{"formula": "Ga3SbO7", "sg": "R-3c", "xc": "r²SCAN", "E_f [eV/atom]": -1.79}
{"formula": "YP3O9", "sg": "P-6c2", "xc": "r²SCAN", "calculated density [g/cm^3]": 2.43, "decomposition energy ΔEd (compound minus competing phases) [meV atom⁻¹]": 21, "cohesive energy (E_coh) [eV/atom]": 5.78}
{"formula": "Zr2CSi", "sg": "Pmc21", "case": "(010) surface, 10.1 Å thick film", "xc": "PBEsol", "surface energy [J m-2]": 2.23}
{"formula": "B2AlPSb2", "sg": "I-4m2", "xc": "PET-OMat-S (machine-learned potential)", "lowest optical-branch frequency at the BZ center (negative for an imaginary mode) [1/cm]": 72.20}
{"formula": "aphthitalite (K3NaS2O8)", "xc": "r2SCAN+rVV10", "computed band-gap energy [eV]": 6.44}
{"formula": "Lu4SeS4", "sg": "I4/m", "xc": "r²SCAN", "width of the transparency window above the lowest plasmon [eV]": 0.68, "spectral width of the hyperbolic region [eV]": 0.00, "CIE 1976 a,b chroma": 42, "lightness in CIE L*a*b* colour space": 39, "CIE a*": 41, "b* (yellowness/blueness)": -7}
{"formula": "PdAs2O6", "sg": "P-31m", "xc": "r²SCAN", "computed band-gap energy [eV]": 1.91}
{"formula": "GaMgLi", "sg": "P3m1", "xc": "r²SCAN", "magnetic moment per atom [Bohr magnetons per atom]": 0.00}